Calculated properties

Task: estimate the r²SCAN shifted to the HSE06 gap result for cubic K2LuIO6 [Fm-3m].
Answer: lowest photon energy with direct absorption coefficient α_dir ≥ 10 μm⁻¹ 5.33 eV, direct absorption coefficient at 589 nm 0.00 per μm and ideal solar cell efficiency η (thickness L = 0.5 μm, direct absorption) 0.0 %